First-principles data

Pd3Se in #71 by DFT-r2SCAN => volume of the conventional unit cell (Z = 2) 126.1 Å³
BaCd2AgZn in #107 by SevenNet-l3i5 (machine-learned potential) => volume of the conventional unit cell (10 atoms) 265.9 Å³, volume per atom 26.59 Å³
Cs2Hg3S4 in #72 by DFT-PBE => volume of the conventional unit cell (Z = 4) 1130 Å³
VB4 in #71 by DFT-HSE06 => volume of the conventional unit cell (Z = 2) 77.08 Å³
Sr2Mn2CmO7 in #139 by r2SCAN+U => volume of the conventional unit cell (24 atoms) 295.9 Å³
Y2Au2In in #127 by DFT-r2SCAN => volume of the conventional unit cell 234.0 Å³, number of formula units Z 2
YGa2 in #191 by PET-OMat-S (machine-learned potential) => volume of the conventional unit cell (Z = 1) 63.41 Å³
Rh in #8 by DFT-r2SCAN => volume of the conventional unit cell (114 atoms) 1626 Å³
TiHfMoSi6 in #3 by r2SCAN+SOC => volume of the conventional unit cell (9 atoms) 129.4 Å³, volume per atom 14.37 Å³
ScS4 in P4/mcc by MACE-MPA-0 (machine-learned potential) => volume of the conventional unit cell 213.1 Å³, number of atoms in the cell 10
B1 InN by DFT-PBEsol => volume of the conventional unit cell (Z = 4) 100.6 Å³
Sr2IrO4 in I4/mmm by DFT-HSE06 => volume of the conventional unit cell (Z = 2) 191.9 Å³